| Formula | Symmetry | Case | Theory | Average volume per atom [Å3/atom] |
|---|---|---|---|---|
| 2H-AlAuO2 | - | - | DFT (r2SCAN) | 11 |
| Ga3Al3N3P2As | P1 | periodic 2/2 multilayer | DFT (r2SCAN) | 15 |
| SnGe2Pb5 | R3m | - | DFT-PBEsol | 36 |
| Li2TeCl6 | P-31m | - | r²SCAN+rVV10 | 23 |
| Au2Ag8InSb | C2/m | at 5 GPa | DFT (r2SCAN) | 18 |
| SnPb3SeS3 | Cm | - | DFT-PBEsol | 26 |
| stannite SnZnAg2Te4 | - | - | BEEF-vdW | 34 |
| GeSc2Te4 | I-4m2 | - | DFT-PBEsol | 28 |